Computed values

Q: What does PBEsol give for Co₃Ni₃Pt₂ (Pmmm) (remark: another spin order may be lower)?
A: The total magnetization is 8.21 μB per formula unit.